{"formula": "scandium vanadium nickel germanide (Sc4V23NiGe24)", "sg": "C2", "xc": "DFT-r2SCAN", "shear modulus [GPa]": 102, "Young's modulus [GPa]": 245}
{"formula": "niobium vanadium oxide (Nb6V3O11)", "sg": "R-3m", "xc": "r²SCAN+U", "shear modulus [GPa]": 101, "Young's modulus [GPa]": 254}
{"formula": "TiNiP2", "sg": "P63/mmc", "xc": "DFT-r2SCAN", "shear modulus [GPa]": 76, "Young's modulus [GPa]": 198}
{"formula": "Al2AsCuSe2", "sg": "I-4m2", "xc": "r²SCAN+rVV10", "shear modulus [GPa]": 34, "Young's modulus [GPa]": 89}
{"formula": "copper indium ditelluride", "sg": "I-42d", "expt.": "Young's modulus 64 GPa (chalcopyrite, ultrasound)", "xc": "r²SCAN+rVV10", "shear modulus [GPa]": 22, "Young's modulus [GPa]": 57}
{"formula": "copper niobium nitride (CuNbN2)", "sg": "R-3m", "xc": "DFT-r2SCAN", "shear modulus [GPa]": 62.2, "Young's modulus [GPa]": 170, "Poisson ratio": 0.37, "density [g/cm³]": 6.18, "hydrostatic bulk modulus [GPa]": 208, "universal anisotropy index": 9.7}
{"formula": "Ba3Pd4Ag2 intermetallic", "sg": "C2/m", "xc": "DFT-r2SCAN", "shear modulus [GPa]": 17.5, "Young's modulus [GPa]": 47.4, "Poisson ratio": 0.35, "density [g/cm³]": 7.51, "hydrostatic bulk modulus [GPa]": 52.8, "universal anisotropy index": 1.5}
{"formula": "CoCrN2", "sg": "R3m", "xc": "DFT-r2SCAN", "shear modulus [GPa]": 49.8, "Young's modulus [GPa]": 137, "Poisson ratio": 0.38, "density [g/cm³]": 5.61, "hydrostatic bulk modulus [GPa]": 189, "universal anisotropy index": 2.3}